crystal & functional & shortest nearest-neighbour distance across the interface [Å] & interfacial dipole [eV] \\
\hline
face-centered cubic Pd (111)/orthorhombic Ba2ZnSb2 (010) junction & r²SCAN+rVV10 & 2.63 & 2.62 \\